At the r²SCAN, quasi-harmonic to first order, at constant pressure, with the electrons' part, if any level, CrFeZnO<sub>4</sub> spinel (Imma, no. 74) shows a heat capacity at constant pressure at 300 K by r2SCAN of 134.4 J/(mol K).
According to r²SCAN, quasi-harmonic to first order, at constant pressure, with the electrons' part, if any, Hf<sub>3</sub>Sc<sub>5</sub>N<sub>8</sub> (R-3m, no. 166) has a heat capacity at constant pressure at 300 K by r2SCAN of 310 J/(mol K).